Task: estimate the r2SCAN meta-GGA result for tetragonal FePt2 (space group I4/mmm, tetragonal).
Answer: volume of the conventional unit cell 86.22 Å³ and number of formula units Z 2

Task: estimate the PET-OMAD-S (machine-learned potential) result for Ti3VSi2Ge2 (space group Pmmm).
Answer: volume of the unit cell 115.8 Å³ and number of formula units Z 1

Task: estimate the r2SCAN+rVV10 result for UCCl (space group C2/m).
Answer: volume of the conventional unit cell (Z = 4) 239.3 Å³

Q: What does GFN1-xTB (tight binding) give for 1T-NbSe2?
A: The cell volume V is 51.93 Å³, the number of atoms in the cell is 3 and the volume per atom is 17.31 Å³.

Q: What does r2SCAN meta-GGA give for tetragonal Nb2Pt3 (space group I4/mmm, tetragonal)?
A: The volume of the conventional unit cell (10 atoms) is 159.9 Å³.

Task: estimate the rSCAN result for tetragonal V2MoSi2 (space group P4/mbm, tetragonal).
Answer: unit-cell volume (10 atoms) 134.8 Å³

Task: estimate the GGA-PBE result for tetragonal LaNi2SnSi (space group I4mm, tetragonal).
Answer: cell volume (Z = 2) 187.3 Å³

Q: What does r2SCAN meta-GGA give for monoclinic BaFe2GeSe6 (space group C2/c, monoclinic)?
A: The cell volume V is 1178 Å³, the number of formula units Z is 4 and the volume per atom is 29.45 Å³.

Q: What does PET-OMat-S (machine-learned potential) give for monoclinic Fe2Pd2Ni5 (space group C2/m, monoclinic)?
A: The conventional cell volume (Z = 2) is 218.1 Å³.

Q: What does GGA-PBE give for cubic Ra2ScPaO6 (space group Fm-3m, cubic)?
A: The unit cell volume is 654.8 Å³, the number of formula units Z is 4 and the volume per atom is 16.37 Å³.

Task: estimate the HISS result for rutile IrO2.
Answer: conventional cell volume (6 atoms) 61.91 Å³

Task: estimate the GGA-PBE result for cubic TlAlO2 (space group Fd-3m, cubic).
Answer: cell volume V (Z = 8) 530.6 Å³ and volume per atom 16.58 Å³

Task: estimate the HSE06 hybrid DFT result for UPd2Ge2 (space group I4/mmm).
Answer: unit-cell volume 186.0 Å³ and number of formula units Z 2

Q: What does r2SCAN meta-GGA give for orthorhombic Na3ScSi2O7 (space group Pnma, orthorhombic)?
A: The volume of the conventional unit cell is 651.6 Å³, the number of atoms in the cell is 52 and the volume per atom is 12.53 Å³.

Q: What does GGA-PBEsol give for orthorhombic Sn4GePb3 (space group Pmm2, orthorhombic)?
A: The volume of the conventional unit cell (8 atoms) is 284.5 Å³.

Q: What does HSE12s give for cubic Si4Ge3C (space group P-43m, cubic)?
A: The volume of the conventional unit cell (8 atoms) is 143.5 Å³.

Task: estimate the r2SCAN meta-GGA result for trigonal Y2NbTe2S (space group P-3m1, trigonal).
Answer: conventional cell volume 145.4 Å³, number of atoms in the cell 6 and volume per atom 24.23 Å³

Q: What does r2SCAN meta-GGA give for monoclinic KNa2Cu2AgP2 (space group P2/c, monoclinic)?
A: The conventional cell volume (16 atoms) is 329.6 Å³ and the volume per atom is 20.60 Å³.

Q: What does HSE06 hybrid DFT give for monoclinic GaZrN2 (space group C2/m, monoclinic)?
A: The volume of the unit cell (8 atoms) is 90.10 Å³.

Task: estimate the GGA-PBEsol result for orthorhombic MgZn3O2S2 (space group Pmm2, orthorhombic).
Answer: cell volume 106.8 Å³ and number of formula units Z 1

Q: What does GGA-PBEsol give for tetragonal Rb2TaSCl5 (space group I4mm, tetragonal)?
A: The volume of the unit cell is 500.7 Å³ and the number of atoms in the cell is 18.

Task: estimate the r2SCAN meta-GGA result for orthorhombic AgCu5S4 (space group Pmmn, orthorhombic).
Answer: volume of the conventional unit cell (20 atoms) 350.8 Å³

Q: What does r2SCAN+rVV10 give for Cs3Au3Bi2 (space group R-3m)?
A: The unit-cell volume (hexagonal axes, 24 atoms) is 882.2 Å³.

Q: What does AM05 give for orthorhombic MoP (space group Cmcm, orthorhombic)?
A: The volume of the conventional unit cell (8 atoms) is 108.6 Å³.